crystal & symmetry & theory & remark & result \\
\hline
SrGaSbO & P63mc & r2SCAN with spin–orbit coupling & - & Seebeck coefficient at zero doping and 600 K with 1/τ(E) ∝ DOS(E) 775 uV/K; Seebeck coefficient at zero doping and 900 K with 1/τ(E) ∝ DOS(E) 486 uV/K \\
zinc-blende BP & F$\bar{4}$3m & r2SCAN with spin–orbit coupling & - & Seebeck coefficient at zero doping and 900 K with 1/τ(E) ∝ DOS(E) 88 uV/K \\
BiInTe$_3$ & P2$_1$/m & r2SCAN with spin–orbit coupling & The undoped crystal's own electrons and holes change the coefficient by 10 μV/K or more up to 10¹⁹ per cm³ at 300 K, up to 10²⁰ at 600 K and up to 10²⁰ at 900 K, and the second set's often at heavier doping and lower temperature too. Those values, of which some even have their sign reversed, hang on the gap, and on giving electrons and holes the same relaxation time. r2SCAN usually makes a gap too narrow. HSE06 gives these bands a gap of 0.24 eV & Seebeck coefficient at zero doping and 300 K with 1/τ(E) ∝ DOS(E) -236 uV/K; Seebeck coefficient at zero doping and 600 K with 1/τ(E) ∝ DOS(E) -156 uV/K; Seebeck coefficient at zero doping and 900 K with 1/τ(E) ∝ DOS(E) -124 uV/K \\
Ag$_6$SiO$_4$(SO$_4$) & I4$_1$/amd & HSE06 with spin–orbit coupling & - & Seebeck coefficient at zero doping and 600 K with 1/τ(E) ∝ DOS(E) -615 uV/K; Seebeck coefficient at zero doping and 900 K with 1/τ(E) ∝ DOS(E) -458 uV/K \\
InSnSe3 & P-1 & r2SCAN with spin–orbit coupling & The undoped crystal's own electrons and holes change the coefficient by 10 μV/K or more up to 10²¹ per cm³ at 300 K, up to 10²¹ at 600 K and up to 10²¹ at 900 K, and the second set's often at heavier doping and lower temperature too. Those values, of which some even have their sign reversed, hang on the overlap, and on giving electrons and holes the same relaxation time. r2SCAN can close a real gap. HSE06 gives these bands no gap & Seebeck coefficient at zero doping and 300 K with 1/τ(E) ∝ DOS(E) 7 uV/K; Seebeck coefficient at zero doping and 600 K with 1/τ(E) ∝ DOS(E) 9 uV/K; Seebeck coefficient at zero doping and 900 K with 1/τ(E) ∝ DOS(E) 4 uV/K \\
BiS$_2$ & C2/m & r2SCAN with spin–orbit coupling & The undoped crystal's own electrons and holes change the coefficient by 10 μV/K or more up to 10¹⁸ per cm³ at 900 K, and the second set's often at heavier doping and lower temperature too. Those values hang on the gap, and on giving electrons and holes the same relaxation time. r2SCAN usually makes a gap too narrow. HSE06 gives these bands a gap of 1.47 eV & Seebeck coefficient at zero doping and 600 K with 1/τ(E) ∝ DOS(E) -846 uV/K; Seebeck coefficient at zero doping and 900 K with 1/τ(E) ∝ DOS(E) -569 uV/K \\
trigonal YCuZnAs2 & P3m1 & HSE06 with spin–orbit coupling & - & Seebeck coefficient at zero doping and 300 K with 1/τ(E) ∝ DOS(E) 576 uV/K; Seebeck coefficient at zero doping and 600 K with 1/τ(E) ∝ DOS(E) 290 uV/K; Seebeck coefficient at zero doping and 900 K with 1/τ(E) ∝ DOS(E) 204 uV/K \\
NaCuO & I4/mmm & r2SCAN with spin–orbit coupling & The holes are so heavy that they may hop rather than move in bands, which the calculation assumes & Seebeck coefficient at zero doping and 900 K with 1/τ(E) ∝ DOS(E) -934 uV/K \\
MoCoB & Pnma & HSE06 with spin–orbit coupling & - & Seebeck coefficient at zero doping and 300 K with 1/τ(E) ∝ DOS(E) -5 uV/K; Seebeck coefficient at zero doping and 600 K with 1/τ(E) ∝ DOS(E) -11 uV/K; Seebeck coefficient at zero doping and 900 K with 1/τ(E) ∝ DOS(E) -15 uV/K \\
LaAs$_2$ & P2$_1$/c & HSE06 with spin–orbit coupling & - & Seebeck coefficient at zero doping and 300 K with 1/τ(E) ∝ DOS(E) -24 uV/K; Seebeck coefficient at zero doping and 600 K with 1/τ(E) ∝ DOS(E) -27 uV/K; Seebeck coefficient at zero doping and 900 K with 1/τ(E) ∝ DOS(E) -34 uV/K \\
RbYTe$_2$ & P6$_3$/mmc & HSE06 with spin–orbit coupling & - & Seebeck coefficient at zero doping and 900 K with 1/τ(E) ∝ DOS(E) 384 uV/K \\
Sn2O(CN2) & Pccn & r2SCAN with spin–orbit coupling & - & Seebeck coefficient at zero doping and 900 K with 1/τ(E) ∝ DOS(E) 149 uV/K \\